{"compound": "ordered ZnSn0.5Ge0.5P2", "space_group": "I-4", "method": "strained cells' stresses (r2SCAN)", "longitudinal elastic constant cl (input to AMSET) [GPa]": 143}
{"compound": "ordered Mg0.25Zn0.75Sb", "space_group": "P21", "system": "temperature: 600, bands: hse06, carriers: holes, doping: 19", "method": "strained cells' stresses (r2SCAN+rVV10)", "longitudinal elastic constant cl (input to AMSET) [GPa]": 92}